DFT results

formula; space group; method; result
AlInPSb; P3m1, #156; PET-OMat-S (machine-learned potential); "unit cell volume 112.9 Å³; number of formula units Z 1"
Cu3Si2; R-3m; vdW-DF2; "unit cell volume (hexagonal axes) 207.9 Å³; number of formula units Z 3"